With r²SCAN, we obtain for Cu2SbAs [Amm2] an E above hull of 95 meV/atom, an E_coh per atom of 3.21 eV per atom, a density of states at the Fermi level of 0.35 per eV per atom, a γ_bare of 3.36 mJ/(mol K²), a density of 6.99 g cm⁻³ and a formation energy with SOC of 0.093 eV per atom. Calculations on Ti2CO [P4/mmm] with PBEsol+DMFT yield an electronic heat capacity coefficient of 5.328 mJ/(mol K²).